{"formula": "YbMgSi", "sg": "Pnma", "xc": "r2SCAN", "volume of the unit cell [Å³]": 261.2, "number of atoms in the cell": 12, "volume per atom [Å³]": 21.77}
{"formula": "orthorhombic Ca₂Si", "xc": "r2SCAN", "volume of the unit cell (12 atoms) [Å³]": 330.5}
{"formula": "wolframite-type MnMoO₄", "xc": "r²SCAN+U+rVV10", "volume of the unit cell (Z = 2) [Å³]": 135.6}
{"formula": "Cd₂Zn₂S₃Se", "sg": "Pm", "xc": "Stillinger-Weber (force field)", "volume of the unit cell [Å³]": 183.1, "number of formula units Z": 1, "volume per atom [Å³]": 22.89}
{"formula": "Sm₂Mn₂Ni₁₅", "sg": "R-3m", "xc": "PBE", "volume of the unit cell (hexagonal axes) [Å³]": 736.4, "number of atoms in the cell": 57}
{"formula": "LaAuZn2Ga", "sg": "F222", "xc": "SevenNet-0 (machine-learned potential)", "volume of the unit cell [Å³]": 407.3, "number of atoms in the cell": 20}
{"formula": "tetradymite-type Sb2SeTe2", "sg": "R-3m", "xc": "PBE+D3(BJ)", "volume of the unit cell (hexagonal axes, 15 atoms) [Å³]": 445.3}
{"formula": "Ta3Se2", "sg": "I4/mmm", "xc": "r2SCAN", "volume of the unit cell (10 atoms) [Å³]": 201.1, "volume per atom [Å³]": 20.11}
{"formula": "Ba₂B₁₀O₁₇", "sg": "P-1", "xc": "B3LYP", "remark": "it relaxed far from the starting structure", "volume of the unit cell (58 atoms) [Å³]": 653.1, "volume per atom [Å³]": 11.26}
{"formula": "ZnF2", "sg": "Pbcn", "xc": "revPBE+D3(BJ)", "volume of the unit cell [Å³]": 143.2, "number of atoms in the cell": 12}
{"formula": "CaZr₂Ag₂", "sg": "I4/mmm", "xc": "rev-vdW-DF2", "volume of the unit cell (Z = 2) [Å³]": 236.5, "volume per atom [Å³]": 23.65}
{"formula": "TiZnMg2", "sg": "P4/mmm", "xc": "HSE06", "volume of the unit cell (Z = 1) [Å³]": 71.92}
{"formula": "KLiCuF6", "sg": "C2/m", "xc": "r2SCAN", "volume of the unit cell (36 atoms) [Å³]": 465.5}
{"formula": "TaSi2C3", "sg": "I-4m2", "xc": "r2SCAN", "volume of the unit cell [Å³]": 139.8, "number of formula units Z": 2}
{"formula": "Sc₂GeSe₅", "sg": "Pmm2", "xc": "r²SCAN+rVV10", "volume of the unit cell (Z = 10) [Å³]": 1956}
{"formula": "Sr₃MnO₅", "sg": "P2₁/m", "xc": "r²SCAN+U", "volume of the unit cell [Å³]": 256.1, "number of formula units Z": 2, "volume per atom [Å³]": 14.23}